## BiGaTe (space group #8), I_Te, 2a (0.25, 0, 0.68), allowed μ_i giving the lowest defect ΔH_f
r²SCAN+rVV10 with HSE06 band edges results
remark: further charges may be stable
formation energy with the Fermi level at midgap: 0.83 eV

## Hf2O7Sr3 (space group #68), n-type conduction
r²SCAN+SOC results
Seebeck coefficient (1e+18 cm⁻³ doping, 300 K): -544 μV K⁻¹
Seebeck coefficient (1e+19 cm⁻³ doping, 300 K): -348 μV K⁻¹
Seebeck coefficient (1e+20 cm⁻³ doping, 300 K): -172 μV K⁻¹
Seebeck coefficient (1e+21 cm⁻³ doping, 300 K): -58 μV K⁻¹

## Au9La2Zn3 (space group #21)
r²SCAN results
La 5d contribution to N(E_F) in states per eV per La atom: 0.81
La 4f contribution to N(E_F) in states per eV per La atom: 0.11
Au 5d contribution to N(E_F) in states per eV per Au atom: 0.053
Zn 3d contribution to N(E_F) in states per eV per Zn atom: 0.004

## CCo2PY (space group #63)
r²SCAN results
largest magnetic moment from the spin density integrated over an atomic sphere: 0.47 μB

## CuNi3Si2Sr2 (space group #156)
r²SCAN results
high-energy cut-off of the phonon spectrum: 47 meV

## Cu3FeS4 (space group I-42m)
HSE results
calculated energy gap for one spin direction: 1.72 eV

## Ga2La2Se (space group #166)
r²SCAN+rVV10 results
magnitude of the Ga quadrupole coupling constant: 5.24 MHz
highest NQR transition frequency for Ga: 2.62 MHz
Se-site V_zz: -1.29 ×10²¹ V/m²
η_Q(Se): 0.00

## Ag3AlBa4 (space group #25)
r²SCAN results
interband imaginary permittivity ε″ at 3 eV: 6.2
interband imaginary permittivity ε″ at 5 eV: 3.7

## Li2Mn2C12O12·2H2O (space group P21/c)
r²SCAN results
mean atomic volume: 11.0 A^3/atom

## Co2Ir (space group P-3m1)
r²SCAN results
maximum magnetic moment on an individual atom: 2.02 μB
μ_0M_s: 0.00 T
magnitude of the spin polarization at the Fermi level: 0.00 %
FM stabilisation energy against the most favourable competing order: -11 meV per magnetic atom

## amorphous Ti88Al12 oxide
r²SCAN+rVV10 results
remark: a learned potential made the glass
ion-clamped dielectric constant: 5.30
static dielectric constant κ: 28.7

## Ag3S4Ta (space group #215), free holes
HSE06+SOC results
max. power factor/τ (T = 300 K): 17 ×10¹⁰ W/(m K² s)
max. power factor/τ (T = 600 K): 42 ×10¹⁰ W/(m K² s)
max. power factor/τ (T = 900 K): 61 ×10¹⁰ W/(m K² s)

## C24H36N2O4S2 (space group #2)
r²SCAN+rVV10 results
distance to the convex hull: 152 meV atom⁻¹
cohesive energy of the solid: 4.55 eV per atom
crystallographic density D_x: 1.35 g/cm3

## HgMgS2 (space group #156), V_Mg
HSE results
remark: further charges may be stable
ε(2+/2-) − E_v: 0.88 eV
E_c − ε(2+/2-): 0.85 eV

## Mn5Se8 (space group #164)
r²SCAN results
calculated band gap E_g of the nonmetallic spin channel: 0.51 eV

## ZnGa2SiAs4 (space group I-42m)
r²SCAN results
bulk modulus: 75 GPa